Computed values

AM05 gives rocksalt hafnium(III) nitride a volume of the conventional unit cell (Z = 4) of 91.04 Å³ and a volume per atom of 11.38 Å³.
r2SCAN gives VRuIr6 (No. 225) a unit cell volume of 446.1 Å³, a number of atoms in the cell of 32 and a volume per atom of 13.94 Å³.
r2SCAN predicts that Ca3InAs3 (No. 62) has a volume of the conventional unit cell of 726.3 Å³ and a number of atoms in the cell of 28.
B3LYP predicts that phenakite (beryllium orthosilicate) has a unit cell volume (hexagonal axes, Z = 18) of 1123 Å³.
r2SCAN predicts that SrCaMnP2 (No. 9) has a unit cell volume (Z = 4) of 475.6 Å³.
PBE predicts that CdHgZn2S4 (No. 156) has a cell volume V of 185.6 Å³ and a number of atoms in the cell of 8.
r2SCAN+rVV10 gives CdSb8As (No. 160) a volume of the conventional unit cell (hexagonal axes, 30 atoms) of 860.4 Å³.
HSE06 predicts that GaAlAs2 (No. 26) has a cell volume of 183.0 Å³ and a number of atoms in the cell of 8.